formula, space group, theory, result
monoclinic thallium mercury bromide (Tl₂HgBr₄), C2/m, r²SCAN+rVV10, electron m* at 19° relative to the a–b plane normal 0.41 m₀; electron effective mass along [010] 0.67 m₀; electron effective mass at 19° from the a axis 2.5 m₀
tetragonal rubidium barium tantalum oxide (Rb₂BaTa₂O₇), I4/mmm, r2SCAN meta-GGA, in-plane (ab) electron effective mass 0.32 m₀
KLiMn(CO3)(PO4), P21, r²SCAN+U, electron effective mass along [010] 0.47 m₀
rhombohedral barium gadolinium oxide (Ba₃Gd₄O₉), R32, r2SCAN meta-GGA, in-plane (ab) electron effective mass 0.89 m₀; electron m* (∥ c) 0.58 m₀
triclinic C₂₆H₃₂N₄O₈Zn, P-1, r²SCAN+rVV10, electron mass 19° off the [110] direction 1.9 m₀; electron mass 15° off the [1−10] direction 6.3 m₀
rhombohedral GaF₃·3H₂O, R3m, r²SCAN+rVV10, in-plane (ab) electron effective mass 0.51 m₀; electron m* (∥ c) 0.57 m₀
SrCa2SnBr8, P2/m, r²SCAN+rVV10, effective mass of electrons in the [101] direction 0.33 m₀; electron mass 2° off the [10−1] direction 22 m₀
monoclinic barium disulfide, C2/c, r²SCAN+rVV10, electron mass parallel to the a-axis 0.22 m₀; electron effective mass along [010] 0.78 m₀; me* (⊥ ab) 7.1 m₀
NaLiCu2O4, Cm, r2SCAN meta-GGA, electron effective mass along [010] 0.61 m₀; electron mass parallel to the a-axis 0.99 m₀
alpha-BiBr, C2/m, r²SCAN+rVV10, electron effective mass along [010] 0.13 m₀; electron effective mass at 7° from the a axis 0.27 m₀; electron m* at 7° relative to the a–b plane normal 1.3 m₀
Hf2TeS6, C2/m, r²SCAN+rVV10, electron effective mass along [010] 0.27 m₀; electron m* (∥ c) 0.69 m₀
tetragonal ZnMnSe₂O₈, I-4m2, r²SCAN+U, in-plane (ab) electron effective mass 0.43 m₀; electron m* (∥ c) 0.31 m₀
tetragonal Ga₂TeSe₄, I4/m, r²SCAN+rVV10, in-plane (ab) electron effective mass 0.25 m₀; electron m* (∥ c) 0.39 m₀
monoclinic bismuth iron hafnium oxide (Bi₂FeHfO₆), P2₁/c, r²SCAN+U, effective electron mass at 6° to the c direction 0.62 m₀; me* at 6° from the (100) plane normal 1.6 m₀; electron effective mass along [010] 2.4 m₀
BaPbP2O7, Pnma, r2SCAN meta-GGA, electron effective mass along [010] 1.4 m₀; electron mass parallel to the a-axis 1.5 m₀; electron m* (∥ c) 26 m₀
orthorhombic rubidium sodium gallium phosphide (RbNa₈Ga₃P₆), Pnma, r2SCAN meta-GGA, electron effective mass along [010] 0.63 m₀; electron m* (∥ c) 2.4 m₀; electron mass parallel to the a-axis 7.3 m₀